According to r2SCAN, Ru2LaAsN (space group Cmcm) has a ΔHf of -0.8 eV/atom.
At the r2SCAN level, HfZn2 (space group P-62m) shows a computed band gap with SOC of 0.00 eV. As measured, HfZn2 (cubic Laves, MgCu2 type, Fd-3m) has a band gap of 0 eV (a metal, no gap).
According to HSE06, SnCd2Pb2Se5 (space group P-1) (at p = 4 GPa) has a computed band gap of 0.7 eV.
According to r2SCAN with spin–orbit coupling, TlScS2 (space group P63/mmc) (remark: The undoped crystal's own electrons and holes change the coefficient by 10 μV/K or more up to 10¹⁸ per cm³ at 900 K, and the second set's often at heavier doping and lower temperature too. Those values hang on the gap, and on giving electrons and holes the same relaxation time. r2SCAN usually makes a gap too narrow. HSE06 gives these bands a gap of 1.27 eV) has a Seebeck coefficient S of the undoped material at 600 K of 488 μV/K and a Seebeck coefficient S of the undoped material at 900 K of 321 μV/K.
According to HSE06+D3, Be2PoTe (space group P-4m2) has a magnetization M of 0.0 Bohr magnetons per atom.
According to r2SCAN+rVV10, C2H8Cl2MnN4O2 (space group Iba2) has a rigidity modulus of 9.5 GPa, a Young's modulus E of 24.8 GPa, a negative ratio of transverse to axial strain of 0.31, a volumetric mass density of 2.04 g/cm^3, an inverse volume compressibility of 20.7 GPa and an AU of 1.9.
According to r2SCAN, BaMnTeO6 (space group P312) has a Debye-averaged speed of sound of 3.27 km s⁻¹, a longitudinal sound velocity along the fastest direction of 6.54 km s⁻¹, a min. single-crystal sound speed (all directions) of 2.32 km s⁻¹, a longitudinal acoustic impedance of the polycrystalline aggregate of 29.6 MRayl and a Cahill minimum thermal conductivity κ_min at 300 K of 0.95 W/(m·K).
According to HSE06, AuRbS (space group Cmcm) (lattice parameters set to CsAuS values) has a computed band gap of 2.8 eV.
According to r2SCAN, AuAc4LiO8 (space group Cmmm) has an average volume per atom of 16 Å3/atom.
At the r2SCAN+U level, Fe2Se3O12 (space group P21/c) shows a computed band gap of 2.7 eV.
According to r2SCAN+U, Co2Li11O8 (space group Pmm2) has a ΔHf of -1.9 eV/atom.
According to r2SCAN+rVV10 and r2SCAN, Ag2BaGeSeS3 (space group P1) has a Fröhlich electron-phonon coupling parameter for holes of 1.27, a stabilisation energy of the hole polaron of 28 meV, a polaron-renormalised hole mass of 0.56 m_e and an average LO phonon energy of 22 meV.
At the r2SCAN+rVV10 level, bcc Na(110) on a hexagonal WC(10-10) substrate shows an interfacial work of separation of 1.70 J/m2, a smallest cross-interface atomic separation of 2.61 Å and a Φ(Na) − Φ(WC) of -2.51 eV.
At the r2SCAN+rVV10 level, AlGaHgTe4 (space group I-4) shows a per-atom electron population of the occupied Te(5s) states of 1.7, a band center ε_5s − E_VBM of occupied Te states of -10.84 eV, a per-atom electron population of the occupied Te(5p) states of 4.4 and a band center ε_5p − E_VBM of occupied Te states of -2.23 eV.
At the r2SCAN+U shifted to the HSE06 gap level, VMg2SrF8 (space group Cmmm) shows a photon energy hν at the 1 per micron onset of direct absorption of 6.57 eV, a computed E_onset − Eg of 2.76 eV, a photon energy hν at the 10 per micron onset of direct absorption of 6.90 eV, an α_dir(589 nm) of 0.00 per μm and a theoretical maximum power conversion efficiency of a 0.5 μm thick solar cell from direct absorption of 0.0 %.
At the r2SCAN level, RuCr2Nb3 (space group P4/mmm) shows a per-atom electron population of the occupied Nb(4d) states of 4.1, a barycentre of the filled part of the Nb 4d band referenced to the Fermi energy of -2.53 eV, a per-atom electron population of the occupied Cr(3d) states of 5.2, a barycentre of the filled part of the Cr 3d band referenced to the Fermi energy of -1.62 eV, a per-atom electron population of the occupied Ru(4d) states of 7.3 and a barycentre of the filled part of the Ru 4d band referenced to the Fermi energy of -3.19 eV.
According to r2SCAN+rVV10 shifted to the HSE06 gap, C12H12BrNO5 (space group P21) has a long-wavelength index of refraction of 1.81, an optical permittivity ε_opt of 3.29, an index of refraction at 589 nm of 1.92, a long-wavelength refractive-index anisotropy of 0.348, a Δn at 589 nm of 0.515 and an Abbe no. of 7.5.
At the r2SCAN level, Sn2HfBa3O9 (space group P-3m1) shows a centre wavenumber of the strongest Raman band of 783 cm⁻¹, a percentage contribution of the strongest mode to the total integrated Raman intensity of 47, a Raman efficiency (strongest line) of 40 ×10⁻⁹ per cm per sr, a Raman efficiency summed over all modes of 85 ×10⁻⁹ per cm per sr and a mean ε∞ of 4.24.
At the r2SCAN+rVV10 shifted to the HSE06 gap level, Ba2SiSe4 (space group Ama2) shows an index of refraction along a at a wavelength of 589 nm of 2.38, a RI at 589 nm (along b) of 2.34 and a refractive index for 589 nm light polarised parallel to the c-axis of 2.40.
According to HSE06, hexagonal GaS has a computed band gap of 2.7 eV. As measured, it has a band gap of 2.5 eV.
At the PBEsol with spin–orbit coupling level, Ta2Se (space group P4/nmm) shows an intraband plasma frequency Ωp of 2.3 eV, a r.m.s. band velocity at the Fermi level of 0.22 ×10⁶ m/s, a ħω_ln of 13 meV, a ħω̄_2 of 15 meV, a product λ⟨ω²⟩ of electron-phonon coupling strength and mean-square phonon energy of 160 meV² and a phonon energy ħω where cumulative λ(ω) reaches λ/2 of 13 meV.
According to r2SCAN with HSE06's shift, a-Ta2O5-Nb2O5 (molar ratio 87:13) (remark: a learned potential made the glass) has a computed E_Tauc of 4.517 eV and an index of refraction at 633 nm of 2.131.
According to r2SCAN, AuTh3C (space group Cmcm) has an ε″ (interband, 0.5 eV) of 82, an ε″ (interband, 0.75 eV) of 56, an ε″ (interband, 1 eV) of 46, an ε″ (interband, 1.25 eV) of 40, an ε″ (interband, 1.5 eV) of 33 and an ε″ (interband, 2 eV) of 20.
According to r2SCAN, HfSnO4 (space group Cmmm) (at 600 K) has a phonon frequency below which 50% of the heat is carried of 90 cm⁻¹ and a phonon frequency below which 90% of the heat is carried of 246 cm⁻¹.